Calculated properties

1. ScHf5Zr2 [Fmm2]: DFT-r2SCAN interband imaginary permittivity ε″ at 0.5 eV 34, interband imaginary permittivity ε″ at 0.75 eV 45, interband imaginary permittivity ε″ at 1 eV 44, interband imaginary permittivity ε″ at 1.25 eV 30, interband imaginary permittivity ε″ at 1.5 eV 25, interband imaginary permittivity ε″ at 2 eV 27
2. CaNi6Ge4 [P-6m2, No. 187]: DFT-r2SCAN Ca-3d N(EF) per eV per Ca atom 0.34, Ni-3d N(EF) per eV per Ni atom 0.45, Ge-4s N(EF) per eV per Ge atom 0.027, Ge-4p N(EF) per eV per Ge atom 0.31
3. Fr3Ni2O4 [P21/m, No. 11]: r²SCAN+U Ni–O nearest-neighbor distance 1.81 angstrom, Fr–O nearest-neighbor distance 2.94 angstrom
4. Sr4BaS5 [I4/mmm]: PET-OMAD-S (machine-learned potential) (remark: without LO-TO splitting) maximum zone-center phonon frequency (no LO-TO splitting) 263 cm⁻¹